Calculated properties

crystal; space group; theory; result
Sc3InAlN5; No. 44; PET-OMat-S+D3(BJ) (machine-learned potential); "cell volume 219.5 Å³; number of formula units Z 2; volume per atom 10.98 Å³"
chalcopyrite InCuS2; -; LDA; "cell volume 321.7 Å³; number of atoms in the cell 16; volume per atom 20.11 Å³"
AuSe; No. 12; r2SCAN; cell volume (Z = 4) 198.9 Å³
Mo2NbTa4; No. 65; r2SCAN; "cell volume 248.7 Å³; number of atoms in the cell 14; volume per atom 17.77 Å³"
HfSSe; No. 156; PBE+D3(BJ); "cell volume 68.58 Å³; number of atoms in the cell 3; volume per atom 22.86 Å³"
Au3K3Sb2; No. 166; r²SCAN+rVV10; "cell volume (hexagonal axes, Z = 3) 706.6 Å³; volume per atom 29.44 Å³"
V2OH2F2; No. 15; r2SCAN; cell volume (Z = 4) 305.4 Å³
MnLiKCl6; No. 149; PBEsol; cell volume (9 atoms) 230.5 Å³